Measurements on Mg2GeO4 (olivine structure, Pnma) find a longitudinal speed of sound of 7.31 km/s (polycrystal, bulk density 4.038 g/cm3) and a transverse speed of sound of 4.22 km/s (polycrystal, bulk density 3.97 g/cm3). Measurements on Mg2GeO4 (spinel, Fd-3m) find a shear modulus of 110 GPa (single crystal, 298 K). PET-OMat-S (machine-learned potential) predicts that Mg2GeO4 (magnesium orthogermanate) (Imma) has a shear modulus (Hill average) of 87.45 GPa, a Young's modulus (Hill average) of 218.0 GPa, an energy relative to the Fd-3m structure of 38.91 meV/atom, a Poisson's ratio (Hill average) of 0.246, a longitudinal speed of sound in a polycrystal of 7.969 km/s and a transverse speed of sound in a polycrystal of 4.623 km/s.
PET-OMat-S (machine-learned potential) gives V3CrPt4 (I4/mmm) a shear modulus (Hill average) of 125.2 GPa, a Young's modulus (Hill average) of 313.7 GPa, a highest zone-centre vibration of the computed cell of 246.7 cm⁻¹, an energy of mixing from VPt and CrPt in the P4/mmm structure of -16.70 meV/atom, a Poisson's ratio (Hill average) of 0.253 and a longitudinal speed of sound in a polycrystal of 5.132 km/s.
MACE-MPA-0 (machine-learned potential) predicts that Ge9Si2C (P3m1) has a shear modulus (Hill average) of 39.48 GPa, a Young's modulus (Hill average) of 99.87 GPa, an elastic constant C11 of 125.0 GPa, an elastic constant C12 of 47.92 GPa, an elastic constant C13 of 35.44 GPa and an elastic constant C33 of 149.8 GPa.
PET-OMat-S (machine-learned potential) predicts that Y3GaSe2 (C2/c) has a shear modulus (Hill average) of 36.14 GPa, a Young's modulus (Hill average) of 90.89 GPa, a highest zone-centre vibration of the computed cell of 189.7 cm⁻¹, an energy relative to the Immm order of 6.804 meV/atom, a Poisson's ratio (Hill average) of 0.258 and a longitudinal speed of sound in a polycrystal of 4.476 km/s.
SevenNet-0 (machine-learned potential) gives Cs2Rb2OBr2 (I4/mmm) a shear modulus (Hill average) of 2.60 GPa, a Young's modulus (Hill average) of 7.28 GPa, an elastic constant C11 of 24.15 GPa, an elastic constant C12 of 6.77 GPa, an elastic constant C13 of 8.07 GPa and an elastic constant C33 of 17.56 GPa.
MACE-MPA-0 (machine-learned potential) predicts that Rb2Cd2OSe2 (C2/m) has a shear modulus (Hill average) of 11.67 GPa, a Young's modulus (Hill average) of 29.81 GPa, a Poisson's ratio (Hill average) of 0.277, a longitudinal speed of sound in a polycrystal of 2.810 km/s, a transverse speed of sound in a polycrystal of 1.560 km/s and an elastic Debye temperature of 170.0 K.
SevenNet-l3i5 (machine-learned potential) predicts that HfV2N (P4/nmm) has a shear modulus (Hill average) of 75.38 GPa, a Young's modulus (Hill average) of 200.1 GPa, an elastic constant C11 of 331.3 GPa, an elastic constant C12 of 185.2 GPa, an elastic constant C13 of 102.8 GPa and an elastic constant C33 of 310.0 GPa.
PET-MAD-S 1.6 (machine-learned potential) gives InTlF6 (P3) (remark: doubtful: it relaxed to a cell whose proportions differ from the given one's by over 8%) a shear modulus (Hill average) of 17.86 GPa, a Young's modulus (Hill average) of 44.14 GPa, a highest zone-centre vibration of the computed cell of 588.4 cm⁻¹, an energy relative to the R-3 order of -0.823 meV/atom, a Poisson's ratio (Hill average) of 0.236 and a longitudinal speed of sound in a polycrystal of 2.932 km/s.
MACE-MPA-0 (machine-learned potential) gives ZrRuCoGe (P-43m) a shear modulus (Hill average) of 59.22 GPa, a Young's modulus (Hill average) of 162.2 GPa, a highest zone-centre vibration of the computed cell of 252.9 cm⁻¹, an energy relative to the F-43m order of -28.94 meV/atom, a Poisson's ratio (Hill average) of 0.370 and a longitudinal speed of sound in a polycrystal of 5.589 km/s.
MACE-MPA-0 (machine-learned potential) gives Y2ScGa3O9 (P6_3) a shear modulus (Hill average) of 76.08 GPa, a Young's modulus (Hill average) of 197.4 GPa, a highest zone-centre vibration of the computed cell of 670.5 cm⁻¹, an energy of mixing from YGaO3 and ScGaO3 in the P63cm structure of -2.072 meV/atom, a Poisson's ratio (Hill average) of 0.297 and a longitudinal speed of sound in a polycrystal of 7.111 km/s.
PET-OMAD-S (machine-learned potential) predicts that Al2SeS (R3m) has a shear modulus (Hill average) of 16.69 GPa, a Young's modulus (Hill average) of 39.76 GPa, an elastic constant C11 of 92.06 GPa, an elastic constant C12 of 23.65 GPa, an elastic constant C13 of 5.12 GPa and an elastic constant C33 of 14.77 GPa.
GGA-PBEsol gives Cd2PbSe2S2 (Fmm2) a shear modulus (Hill average) of 12.25 GPa, a Young's modulus (Hill average) of 31.33 GPa, a Poisson's ratio (Hill average) of 0.279, a longitudinal speed of sound in a polycrystal of 2.657 km/s and a transverse speed of sound in a polycrystal of 1.470 km/s.
PET-OMat-S (machine-learned potential) predicts that Ga5AlPNAs4 (Cm) has a shear modulus (Hill average) of 43.36 GPa, a Young's modulus (Hill average) of 107.8 GPa, a highest zone-centre vibration of the computed cell of 496.5 cm⁻¹, an energy of mixing from Ga5AlN2As4 and Ga5AlP2As4 in the Cm structure of 17.66 meV/atom, a Poisson's ratio (Hill average) of 0.243 and a Vickers hardness (empirical estimate) of 6.548 GPa.
PET-OMat-S (machine-learned potential) predicts that Sr6PtAg (Amm2) has a shear modulus (Hill average) of 8.67 GPa, a Young's modulus (Hill average) of 22.26 GPa, a Poisson's ratio (Hill average) of 0.284, a longitudinal speed of sound in a polycrystal of 2.607 km/s, a transverse speed of sound in a polycrystal of 1.431 km/s and an elastic Debye temperature of 138.1 K.
GGA-PBEsol gives MgHg5S6 (R32) (remark: doubtful: it relaxed to a cell whose proportions differ from the given one's by over 8%) a shear modulus (Hill average) of 18.30 GPa, a Young's modulus (Hill average) of 50.57 GPa, an elastic constant C11 of 118.4 GPa, an elastic constant C12 of 84.16 GPa, an elastic constant C13 of 48.77 GPa and an elastic constant C33 of 76.43 GPa.
MACE-MPA-0 (machine-learned potential) predicts that TiRuRhGe (F-43m) (remark: doubtful: the cell is unstable against strain in DFT) has a shear modulus (Hill average) of 49.42 GPa, a Young's modulus (Hill average) of 138.4 GPa, an elastic constant C11 of 254.1 GPa, an elastic constant C12 of 217.8 GPa, an elastic constant C44 of 93.95 GPa and a Poisson's ratio (Hill average) of 0.400.
vdW-DF-cx gives NaNbS3 (R-3) a shear modulus (Hill average) of 14.80 GPa, a Young's modulus (Hill average) of 38.99 GPa, an elastic constant C11 of 84.07 GPa, an elastic constant C12 of 48.03 GPa and an elastic constant C13 of 15.30 GPa.
GGA-PBEsol predicts that Y2Pt2Ni (Immm) has a shear modulus (Hill average) of 31.77 GPa, a Young's modulus (Hill average) of 88.31 GPa, a Drude plasma energy (mean over directions) of 3.598 eV, a resistivity times mean free path, ρλ (mean over directions) of 12.27 10⁻¹⁶ Ω m², a Poisson's ratio (Hill average) of 0.390 and a longitudinal speed of sound in a polycrystal of 4.034 km/s.
SevenNet-0 (machine-learned potential) gives HfGeO4 (Pc) a shear modulus (Hill average) of 81.09 GPa, a Young's modulus (Hill average) of 212.3 GPa, a Poisson's ratio (Hill average) of 0.309, a longitudinal speed of sound in a polycrystal of 6.011 km/s, a transverse speed of sound in a polycrystal of 3.159 km/s and an elastic Debye temperature of 476.8 K.
EAM (force field) gives MoPt5 (Cmmm) a shear modulus (Hill average) of 51.68 GPa, a Young's modulus (Hill average) of 144.9 GPa, a Poisson's ratio (Hill average) of 0.402, a longitudinal speed of sound in a polycrystal of 4.020 km/s, a transverse speed of sound in a polycrystal of 1.628 km/s and an elastic Debye temperature of 221.5 K.
PET-OMat-S+D3(BJ) (machine-learned potential) gives Au2N4TeSe (P-1) (P-1 ordering, 100% unlike pairs) (remark: doubtful: it relaxed to a cell whose proportions differ from the given one's by over 8%) a shear modulus (Hill average) of 4.31 GPa, a Young's modulus (Hill average) of 11.02 GPa, a highest zone-centre vibration of the computed cell of 2422 cm⁻¹, an energy relative to the P1 order of 3.333 meV/atom and a Poisson's ratio (Hill average) of 0.278.
MACE-MPA-0 (machine-learned potential) predicts that Cu2Lu2STe3 (C2) has a shear modulus (Hill average) of 25.18 GPa, a Young's modulus (Hill average) of 63.39 GPa, a Poisson's ratio (Hill average) of 0.259, a longitudinal speed of sound in a polycrystal of 3.252 km/s, a transverse speed of sound in a polycrystal of 1.855 km/s and an elastic Debye temperature of 209.1 K.
PET-OMat-S (machine-learned potential) gives Ir2AgPt3Ni2Al8 (Amm2) (remark: doubtful: it relaxed to a cell whose proportions differ from the given one's by over 8%) a shear modulus (Hill average) of 48.37 GPa, a Young's modulus (Hill average) of 131.8 GPa, a highest zone-centre vibration of the computed cell of 393.0 cm⁻¹, an energy of mixing from IrPt2NiAl4 and IrAg2NiAl4 in the I4mm structure of 11.56 meV/atom, a Poisson's ratio (Hill average) of 0.362 and a longitudinal speed of sound in a polycrystal of 4.652 km/s.
MACE-MPA-0+D3(BJ) (machine-learned potential) predicts that Li4CuNBr2 (Immm) has a shear modulus (Hill average) of 18.97 GPa, a Young's modulus (Hill average) of 48.43 GPa, a Poisson's ratio (Hill average) of 0.276, a longitudinal speed of sound in a polycrystal of 4.269 km/s, a transverse speed of sound in a polycrystal of 2.373 km/s and an elastic Debye temperature of 310.1 K.
PET-OMat-S (machine-learned potential) gives LiHfIrPb (F-43m) a shear modulus (Hill average) of 58.02 GPa, a Young's modulus (Hill average) of 151.8 GPa, an elastic constant C11 of 180.1 GPa, an elastic constant C12 of 108.0 GPa, an elastic constant C44 of 79.84 GPa and a Poisson's ratio (Hill average) of 0.308.
SevenNet-0 (machine-learned potential) predicts that La2TaNbO8 (Cm) has a shear modulus (Hill average) of 54.66 GPa, a Young's modulus (Hill average) of 141.0 GPa, a highest zone-centre vibration of the computed cell of 783.2 cm⁻¹, an energy of mixing from LaTaO4 and LaNbO4 in the Cmc21 structure of 0.652 meV/atom, a Poisson's ratio (Hill average) of 0.290 and a longitudinal speed of sound in a polycrystal of 5.268 km/s.
PET-OMAD-S+D3(BJ) (machine-learned potential) predicts that KSrP (P4/nmm) has a shear modulus (Hill average) of 7.44 GPa, a Young's modulus (Hill average) of 20.03 GPa, an elastic constant C11 of 39.51 GPa, an elastic constant C12 of 5.04 GPa, an elastic constant C13 of 17.61 GPa and an elastic constant C33 of 37.63 GPa.
GGA-PBEsol predicts that CsNO3 (cesium nitrate) (R3m) has a shear modulus (Hill average) of 4.82 GPa, a Young's modulus (Hill average) of 12.79 GPa, an elastic constant C11 of 29.00 GPa, an elastic constant C12 of 12.72 GPa and an elastic constant C13 of 10.88 GPa.
GGA-PBEsol predicts that RbTl2InBr4 (P2/m) has a shear modulus (Hill average) of 6.98 GPa, a Young's modulus (Hill average) of 18.68 GPa, a Poisson's ratio (Hill average) of 0.337, a longitudinal speed of sound in a polycrystal of 2.309 km/s and a transverse speed of sound in a polycrystal of 1.144 km/s.
MACE-MPA-0 (machine-learned potential) predicts that Sr2SbNO3 (Cmcm) has a shear modulus (Hill average) of 60.74 GPa, a Young's modulus (Hill average) of 151.9 GPa, a highest zone-centre vibration of the computed cell of 870.3 cm⁻¹, a Poisson's ratio (Hill average) of 0.251, a longitudinal speed of sound in a polycrystal of 5.721 km/s and a transverse speed of sound in a polycrystal of 3.300 km/s.
Stillinger-Weber (force field) gives Cd3HgSe4 (Pmm2) a shear modulus (Hill average) of 27.74 GPa, a Young's modulus (Hill average) of 70.88 GPa, a Poisson's ratio (Hill average) of 0.277, a longitudinal speed of sound in a polycrystal of 3.758 km/s, a transverse speed of sound in a polycrystal of 2.086 km/s and an elastic Debye temperature of 228.4 K.
SevenNet-0 (machine-learned potential) predicts that CsLiMnTe2 (I-4m2) (remark: not the ground state) has a shear modulus (Hill average) of 6.93 GPa, a Young's modulus (Hill average) of 18.47 GPa, an elastic constant C11 of 34.36 GPa, an elastic constant C12 of 13.17 GPa, an elastic constant C13 of 13.88 GPa and an elastic constant C33 of 20.54 GPa.